r2SCAN meta-GGA predicts that Rb₄KZn₃F₁₂ (#229) has a cell volume (40 atoms) of 616.8 Å³.
GGA-PBEsol gives Pb₂Cd₂SnS₅ (#160) a conventional cell volume (hexagonal axes) of 683.7 Å³ and a number of formula units Z of 3.
r2SCAN meta-GGA predicts that BeGaAlSiN₄ (#82) has a unit cell volume of 152.8 Å³ and a number of atoms in the cell of 16.
r2SCAN meta-GGA predicts that Na₄CeTb₃S₈ (#166) has a cell volume V (hexagonal axes) of 1121 Å³ and a number of formula units Z of 3.
MACE-MPA-0 (machine-learned potential) gives LaYbAl2O6 (P-3m1) a cell volume of 128.8 Å³ and a number of formula units Z of 1.
GGA-PBEsol gives beta-HfMo₂O₈ (#15) a unit-cell volume of 558.8 Å³, a number of atoms in the cell of 44 and a volume per atom of 12.70 Å³.
r2SCAN meta-GGA predicts that KGaF4 (P4/mmm) has a volume of the unit cell (6 atoms) of 89.88 Å³ and a volume per atom of 14.98 Å³.
GGA-PBEsol predicts that FeB-type MnB has a unit cell volume of 65.15 Å³ and a number of formula units Z of 4.
WC gives VPt (#221) a cell volume (2 atoms) of 29.51 Å³ and a volume per atom of 14.75 Å³.
r2SCAN meta-GGA gives LiNi₃Ga₄ (#166) a unit cell volume (hexagonal axes) of 292.6 Å³ and a number of atoms in the cell of 24.
MACE-MPA-0 (machine-learned potential) predicts that Li₂AgBi (#63) has a volume of the unit cell (Z = 4) of 347.3 Å³ and a volume per atom of 21.71 Å³.
r²SCAN+rVV10 gives DyAl₂PBr₆ (#143) a unit-cell volume of 1690 Å³ and a number of formula units Z of 6.
r²SCAN+rVV10 predicts that C8H8O (P21/c) has a volume of the conventional unit cell of 615.4 Å³ and a number of atoms in the cell of 68.
MACE-MPA-0 (machine-learned potential) predicts that Ga2Al3N4As (R3m) has a cell volume V (hexagonal axes) of 400.3 Å³ and a number of atoms in the cell of 30.
r²SCAN+rVV10 gives Ba₂InTiSe₅ (#36) a cell volume V of 1014 Å³ and a number of atoms in the cell of 36.
r²SCAN+rVV10 predicts that AgMg2GeSe4 (I-42m) has a volume of the conventional unit cell of 421.0 Å³ and a number of formula units Z of 2.
r²SCAN+rVV10 predicts that Be₂Ga₂S₅ (#81) has a conventional cell volume of 325.6 Å³, a number of formula units Z of 2 and a volume per atom of 18.09 Å³.
r2SCAN meta-GGA gives Cu₂ZnSiTeSe₃ (#8) a unit-cell volume of 358.7 Å³, a number of atoms in the cell of 16 and a volume per atom of 22.42 Å³.
Hartree-Fock predicts that In3Ga2B2P7 (R3m) has a cell volume (hexagonal axes) of 880.2 Å³ and a number of atoms in the cell of 42.
r2SCAN meta-GGA predicts that Ba₂Sc₂Sb₂P (#139) has a cell volume (Z = 2) of 439.8 Å³.
MS1 gives MgGa₂O₄ (#160) a cell volume (hexagonal axes) of 435.4 Å³ and a number of formula units Z of 6.
MACE-MPA-0 (machine-learned potential) gives Pt₂Ni₂GeSi (#99) a cell volume V of 80.39 Å³ and a number of atoms in the cell of 6.
r2SCAN meta-GGA predicts that La₂AgZn₃ (#8) has a volume of the conventional unit cell of 273.6 Å³, a number of formula units Z of 2 and a volume per atom of 22.80 Å³.
PET-OMat-S (machine-learned potential) gives PbSn₄S₅ (#12) a unit cell volume of 508.0 Å³ and a number of formula units Z of 2.
DFT-LDA predicts that Sr2Ca3Ni2 (C2/m) has a cell volume of 386.5 Å³ and a number of atoms in the cell of 14.
DFT-LDA gives CuSnAlAs₂ (#47) (remark: doubtful) a volume of the conventional unit cell of 110.0 Å³ and a number of formula units Z of 1.
r²SCAN+rVV10 predicts that BaHfSe₃ (#62) has a unit cell volume of 541.0 Å³ and a number of atoms in the cell of 20.
r2SCAN meta-GGA gives SrRuFeP₂ (#119) a conventional cell volume (10 atoms) of 174.9 Å³ and a volume per atom of 17.49 Å³.
HSE06 hybrid DFT predicts that InAl4BP6 (Cm) has a conventional cell volume (Z = 2) of 472.3 Å³ and a volume per atom of 19.68 Å³.
PET-OMat-S (machine-learned potential) gives MgCd₃Te₄ (#12) a unit cell volume of 463.7 Å³ and a number of formula units Z of 2.
MACE-MPA-0 (machine-learned potential) gives Ga₃NAsSb (#44) (remark: doubtful: it relaxed to a cell whose proportions differ from the given one's by over 8%) a volume of the unit cell of 246.3 Å³ and a number of atoms in the cell of 12.
GGA-PBEsol predicts that B2 YZn has a volume of the unit cell of 43.63 Å³, a number of formula units Z of 1 and a volume per atom of 21.81 Å³.